formula	symmetry	method	remark	result
Sn3SiGe2N6	C2/m	DFT-r2SCAN	-	conventional cell volume 290.9 Å³; number of formula units Z 2
BaW4O12	Im-3m	r2SCAN+U	-	cell volume 462.1 Å³; number of atoms in the cell 34
δ′-NbN	P63/mmc	optB88-vdW	-	unit cell volume (Z = 2) 43.87 Å³
SrSe2	C2/c	DFT-r2SCAN	-	unit-cell volume 354.0 Å³; number of atoms in the cell 12
wurtzite LiCl	-	DFT-PBE	-	unit cell volume 83.65 Å³; number of atoms in the cell 4
PdNiGaAl	P4mm	DFT-PBE	-	unit cell volume (Z = 1) 54.32 Å³
LiP5	Pna21	PET-OMAD-S (machine-learned potential)	-	conventional cell volume 437.9 Å³; number of formula units Z 4; volume per atom 18.24 Å³
Zn2SeS	P-4m2	r2SCAN+rVV10	-	unit cell volume (4 atoms) 83.36 Å³; volume per atom 20.84 Å³
InGaP2	R-3m	DFT-r2SCAN	-	cell volume V (hexagonal axes) 224.5 Å³; number of formula units Z 3; volume per atom 18.71 Å³
MgCdTe2	R3m	DFT-PBEsol	-	unit cell volume (hexagonal axes) 405.6 Å³; number of formula units Z 3; volume per atom 33.80 Å³
C9H6FNO3Te	P-1	r2SCAN+D3(BJ)	-	volume of the conventional unit cell (Z = 2) 454.0 Å³; volume per atom 10.81 Å³
body-centered tetragonal Sn	I4/mmm	DFT-r2SCAN	-	unit cell volume (2 atoms) 54.64 Å³
Sc2Ge2O5	P-3m1	rVV10	-	unit-cell volume 120.0 Å³; number of formula units Z 1
Li2CeBr6	C2/m	r2SCAN+rVV10	-	volume of the unit cell 511.9 Å³; number of atoms in the cell 18; volume per atom 28.44 Å³
Si5C4Ge	R3m	DFT-PBE	-	volume of the conventional unit cell (hexagonal axes, 30 atoms) 367.1 Å³; volume per atom 12.24 Å³
TiSn2GeO8	P-1	MACE-MPA-0 (machine-learned potential)	-	cell volume V (12 atoms) 136.3 Å³
Au2GaAlO4	P-6m2	PET-OMAD-S+D3(BJ) (machine-learned potential)	-	volume of the conventional unit cell 180.1 Å³; number of formula units Z 2; volume per atom 11.26 Å³
ScBi2AlO6	R3	MACE-MPA-0 (machine-learned potential)	doubtful: it relaxed to a cell whose proportions differ from the given one's by over 8%	cell volume V (hexagonal axes, 30 atoms) 530.0 Å³
InAlSnO5	P2/m	r2SCAN+rVV10	-	unit cell volume (Z = 4) 395.2 Å³
AlP	P42/mnm	GFN1-xTB (tight binding)	-	cell volume 180.0 Å³; number of formula units Z 4; volume per atom 22.50 Å³
SiSn	Cm	PET-MAD-S 1.6 (machine-learned potential)	-	cell volume (12 atoms) 322.7 Å³
alpha-MgCl2	-	PET-OMat-S+D3(BJ) (machine-learned potential)	-	unit-cell volume (hexagonal axes, 9 atoms) 198.5 Å³; volume per atom 22.05 Å³
CrGaF6	R-3	DFT-HSE06	-	unit cell volume (hexagonal axes, Z = 3) 295.5 Å³
Lu2Pt8GaSb	R3m	DFT-PBE	-	unit cell volume (hexagonal axes, 36 atoms) 659.8 Å³; volume per atom 18.33 Å³
HfS	P63/mmc	SevenNet-0 (machine-learned potential)	-	volume of the conventional unit cell (Z = 2) 68.19 Å³; volume per atom 17.05 Å³
VW3Cr2	P4/mmm	DFT-r2SCAN	-	volume of the conventional unit cell 83.46 Å³; number of formula units Z 1
Nd2S2Te	P-3m1	SevenNet-0 (machine-learned potential)	-	volume of the conventional unit cell (5 atoms) 145.6 Å³
B4AsN3	P-43m	vdW-DF3-opt2	-	conventional cell volume (Z = 1) 62.32 Å³
ScZnAlO4	R3m	PET-OMat-S (machine-learned potential)	-	volume of the conventional unit cell (hexagonal axes) 233.8 Å³; number of atoms in the cell 21
KTh2(PO4)3	C2/c	DFT-r2SCAN	-	volume of the unit cell (Z = 4) 969.1 Å³; volume per atom 13.46 Å³
Co7H	R-3	DFT-r2SCAN	-	unit cell volume (hexagonal axes, 24 atoms) 235.2 Å³
InNaO	P4/mmm	DFT-PBEsol	-	unit cell volume 49.67 Å³; number of atoms in the cell 3